{"compound": "V-Fe-Co compound VFe4Co", "space_group": "P4/mmm, #123", "method": "r²SCAN", "colour CIELAB (L*)": 78, "colour CIELAB (a*)": 1, "colour CIELAB (b*)": 0.00, "colour CIELAB (C*)": 1}
{"compound": "melt-quenched amorphous 62.5In2O3·33.3HfO2·4.2Ga2O3", "method": "r2SCAN+rVV10", "remark": "a learned potential made the glass", "harmonic heat capacity (500 K) [J/(g K)]": 0.391, "harmonic heat capacity (600 K) [J/(g K)]": 0.402}
{"compound": "Ti3SiN", "space_group": "Cmcm, #63", "system": "dilute-limit Ni incorporation", "method": "r²SCAN", "remark": "it replaces Si", "heat of solution at saturation [eV]": 0.41, "change of volume [Å³ per solute atom]": -0.6}
{"compound": "sodium indium bromide NaIn5Br6", "space_group": "C2/m, #12", "method": "r2SCAN + spin-orbit coupling", "r2SCAN gap with the coupling [eV]": 1.23}
{"compound": "melt-quenched amorphous Ge49Te11Se40", "method": "r2SCAN+rVV10", "remark": "a learned potential made the glass; its conductivities tend to be high", "Cahill-Pohl minimum thermal conductivity at 300 K [W/(m K)]": 0.35, "Cahill-Pohl minimum thermal conductivity at high temperature [W/(m K)]": 0.36, "longitudinal speed of sound [km/s]": 2.76, "transverse speed of sound [km/s]": 1.53}
{"compound": "elpasolite Rb2NaYF6", "system": "holes in the valence band", "method": "HSE06 + spin-orbit coupling", "remark": "The holes are so heavy that they may hop rather than move in bands, which the calculation assumes", "Seebeck coefficient at 900 K (doping 1e+18 per cm³) [μV/K]": 907, "Seebeck coefficient at 900 K (doping 1e+19 per cm³) [μV/K]": 708, "Seebeck coefficient at 900 K (doping 1e+20 per cm³) [μV/K]": 510, "Seebeck coefficient at 900 K (doping 1e+21 per cm³) [μV/K]": 311}
{"compound": "Ti-Nb compound TiNb3", "space_group": "P4/mmm, #123", "method": "r²SCAN", "mean Bader charge (Ti) [e]": 0.85, "mean Bader charge (Nb) [e]": -0.28}
{"compound": "thorium ruthenium silicide ThRuSi3", "space_group": "I4mm, #107", "method": "r2SCAN+D3(BJ)-ATM", "density of states within about 0.4 eV of the Fermi level [states/eV per atom]": 0.345}
{"compound": "magnesium cadmium mercury selenide MgCdHg2Se4", "space_group": "P3m1, #156", "method": "vdW-DF3-opt1", "remark": "doubtful: it includes the strain energy of another functional's geometry", "energy of formation [eV per atom]": -0.52}
{"compound": "LiCl·H2O", "space_group": "Cmcm, #63", "system": "H vacancy defect", "method": "r2SCAN with HSE06 band edges", "transition level above valence band (+1/0) [eV]": 1.69, "transition level below conduction band (+1/0) [eV]": 5.25, "transition level above valence band (0/-1) [eV]": 1.80, "transition level below conduction band (0/-1) [eV]": 5.14}
{"compound": "Sr2SnO2Se2", "space_group": "C2/m, #12", "system": "for T = 600 K", "method": "r²SCAN", "lattice thermal conductivity [W/(m K)]": 1.7, "isotopically pure lattice thermal conductivity [W/(m K)]": 1.7, "lattice thermal conductivity in 100 nm grains [W/(m K)]": 1.4, "lattice thermal diffusivity [mm²/s]": 0.93, "isochoric heat capacity [MJ/(m³ K)]": 1.87, "heat capacity weighted anharmonic linewidth percent of frequency": 4.8}
{"compound": "indium tin telluride InSn4Te5", "space_group": "Immm, #71", "system": "tin-119 Mössbauer spectra", "method": "r2SCAN+rVV10", "mean isomer shift against CaSnO3 or SnO2 [mm/s]": 3.44}
{"compound": "Mg-Pt compound MgPt4", "space_group": "Imma, #74", "method": "r²SCAN", "mean Bader basin volume (Mg) [Å³]": 5.0, "mean Bader basin volume (Pt) [Å³]": 18.2}
{"compound": "scandium iridium phosphide Sc2Ir6P", "space_group": "Fm-3m, #225", "method": "r²SCAN", "reflectance (450 nm) [%]": 55, "reflectance (550 nm) [%]": 63, "reflectance (633 nm) [%]": 57, "reflectance (650 nm) [%]": 57}
{"compound": "Cr-Zn-Al compound CrZnAl2", "space_group": "P4/mmm, #123", "method": "r²SCAN", "field gradient Vzz (Cr) [×10²¹ V/m²]": -0.28, "field gradient's asymmetry (Cr)": 0.00, "quadrupole coupling size (Cr) [MHz]": 1.02, "highest NQR line (Cr) [MHz]": 0.512, "field gradient Vzz (Zn) [×10²¹ V/m²]": 2.08, "field gradient's asymmetry (Zn)": 0.00}
{"compound": "Cr-Al compound Cr3Al4", "space_group": "I4/mmm, #139", "system": "(100) face, 7.5 Å slab", "method": "r²SCAN", "remark": "doubtful", "work function [eV]": 4.01}
{"compound": "YSc3Ni4", "space_group": "R-3m", "method": "r²SCAN", "remark": "metallic, and in good metals electrons carry most of the heat", "bulk over shear modulus": 2.72, "longitudinal sound speed [km/s]": 4.96, "transverse sound speed [km/s]": 2.46, "mean sound speed [km/s]": 2.77, "Debye temperature [K]": 323, "minimum lattice thermal conductivity [W/(m K)]": 0.85}
{"compound": "KLuPo2", "space_group": "P63/mmc, #194", "method": "r2SCAN+rVV10", "electrons per atom (filled shells, K 3p)": 6.0, "band centre from the valence band top (filled shells, K 3p) [eV]": -14.50, "electrons per atom (filled shells, Lu 5d)": 1.8, "band centre from the valence band top (filled shells, Lu 5d) [eV]": -2.72, "electrons per atom (filled shells, Lu 4f)": 14, "band centre from the valence band top (filled shells, Lu 4f) [eV]": -5.39}
{"compound": "pyrochlore yttrium hafnate", "method": "r²SCAN", "rms displacement along one axis at 298 K (Y) [Å]": 0.096, "rms displacement along one axis at 298 K (Hf) [Å]": 0.059, "rms displacement along one axis at 298 K (O) [Å]": 0.085}
{"compound": "strontium lanthanum iron oxide SrLaFeO4", "space_group": "I4mm, #107", "method": "r2SCAN+U", "mean Bader charge (Sr) [e]": 1.58, "mean Bader charge (La) [e]": 2.11, "mean Bader charge (Fe) [e]": 1.87, "mean Bader charge (O) [e]": -1.39}
{"compound": "alpha-plumbous oxide", "space_group": "P4/nmm, #129", "system": "+1.6% uniaxial strain parallel to [100]", "method": "LDA", "lowest optical phonon at the zone centre (negative if imaginary) [cm⁻¹]": 90.51}
{"compound": "T2-MgAl2C2", "system": "N at the C position", "method": "r2SCAN with HSE06 band edges", "transition level above valence band (+1/0) [eV]": 2.48, "transition level below conduction band (+1/0) [eV]": 0.01}
{"compound": "Ni-Pt compound Ni3Pt", "space_group": "Pnma, #62", "method": "r²SCAN", "site moments (Pt) [μB]": 0.29}
{"compound": "SrZnAsO", "space_group": "P-3m1, #164", "method": "r²SCAN", "band gap's slope at 300 K [meV/K]": -0.18, "band gap's zero point shift [meV]": -93, "band gap's shift at 300 K [meV]": -120, "band gap's change from 0 to 300 K [meV]": -27, "mean electronic permittivity": 7.00}
{"compound": "Sr-Au-Al compound SrAu9Al2", "space_group": "I41/amd, #141", "method": "r²SCAN", "permittivity at 633 nm (ε1)": -17, "permittivity at 633 nm (ε2)": 8.3}
{"compound": "Ba2MgPt4Zn3", "space_group": "P-4m2", "method": "r²SCAN", "field gradient Vzz (Ba) [×10²¹ V/m²]": -1.63, "field gradient's asymmetry (Ba)": 0.95, "quadrupole coupling size (Ba) [MHz]": 9.31, "highest NQR line (Ba) [MHz]": 5.31, "field gradient Vzz (Mg) [×10²¹ V/m²]": 0.70, "field gradient's asymmetry (Mg)": 0.00}
{"compound": "Y-Ir-In compound Y2IrIn8", "space_group": "P4/mmm, #123", "system": "(113) face, outermost layer 2 In, subsurface YIn", "method": "r²SCAN", "work function [eV]": 4.13}
{"compound": "barium titanium tantalum oxide BaTiTa2O8", "space_group": "P-3m1, #164", "method": "GGA-PBEsol", "mean electron mass [electron masses]": 1.31}
{"compound": "RhGaS", "space_group": "Pmn21", "system": "-1% uniaxial strain along [010]", "method": "GGA-PBEsol", "lowest optical phonon at the zone centre (negative if imaginary) [cm⁻¹]": 85.14}
{"compound": "CrAu8Zn2", "space_group": "C2/m", "method": "r²SCAN", "resistivity times mean free path along worst axis [×10⁻¹⁶ Ω m²]": 13.1, "spin polarisation of current [%]": 13}
{"compound": "La2N2S", "space_group": "C2/c, #15", "system": "for T = 600 K", "method": "r²SCAN", "lattice thermal conductivity within one 100 nm grain (a) [W/(m K)]": 1.2, "lattice thermal conductivity within one 100 nm grain (b) [W/(m K)]": 1.5, "lattice thermal conductivity within one 100 nm grain (c) [W/(m K)]": 1.5}
{"compound": "Sc3NiRu2In3", "space_group": "P-62m", "method": "r²SCAN", "colour CIELAB (L*)": 76, "colour CIELAB (a*)": 1, "colour CIELAB (b*)": -1, "colour CIELAB (C*)": 1}